r2SCAN meta-GGA gives Sc4NiAg3 [P4/mmm] a bulk modulus of 95 GPa. HSE06 hybrid DFT predicts that Ba2Cu2SeSF2 [P4mm] has a theoretical band gap of 2.65 eV. r²SCAN+rVV10 predicts that CaSc4Te6 [Cmcm] has a states at Fermi level with spin-orbit coupling of 0.46 per eV per atom. r²SCAN+rVV10 predicts that Sr8Bi2Sb3 [Cmmm] has a net spin moment (with spin-orbit coupling) of 0.66 μB per formula unit. r²SCAN+rVV10 predicts that amorphous germanium-arsenic-tellurium (27 at.% Ge, 43 at.% As and 30 at.% Te) (remark: a learned potential made the glass) has a density of 5.189 g/cm³, a Young's modulus of 28.366 GPa, a mean coordination of 2.990, a mean bond length of 2.562 Å and a formation energy of 0.087 eV/atom. r²SCAN shifted to the HSE06 gap gives Cs2Ru(NO)Cl5·2H2O [P21/c] an onset of direct absorption at 1 per μm of 3.59 eV, a theoretical onset above band gap of 0.12 eV, an onset of direct absorption at 10 per μm of 4.39 eV, a direct absorption at 589 nm of 0.00 per μm and an efficiency of an ideal solar cell 0.5 μm thick by direct absorption of 0.6 %. r²SCAN+rVV10 with dielectric-dependent hybrid r²SCAN band edges predicts that I-42d CuInS2(103) on I-42d CuAlSe2(103), fit 4 (remark: not checked against measurements) has a valence offset (film less substrate) of 0.14 eV and a conduction offset (film less substrate) of -1.26 eV. r²SCAN with HSE06 band edges predicts that a vanadium dopant on a Cu site in Cu2CdSiSe3S [Cm] has a zero phonon line (electron capture at charge +2) of 1.27 eV, a relaxation energy (electron capture at charge +2) of 0.23 eV, a mean phonon energy (electron capture at charge +2) of 28 meV, a lower bound on the Huang Rhys factor (electron capture at charge +2) of 8.0, a classical barrier to nonradiative capture (electron capture at charge +2) of 1.22 eV and an emission peak if radiative (electron capture at charge +2) of 1.05 eV. r²SCAN+rVV10 predicts that C4Cl4S3 [P-1] (at 3 GPa) has a theoretical smallest direct gap of 2.071 eV. r2SCAN meta-GGA gives Ag4Zn [Immm] an energy of formation of -0.01 eV/atom. r2SCAN meta-GGA predicts that CoSn4 [I41/acd] has a sizes of spin moments (with spin-orbit coupling, Co) of 0.34 μB. HSE06 hybrid DFT predicts that MgZn7Se8 [F-43m] has a theoretical band gap with spin-orbit coupling of 2.35 eV.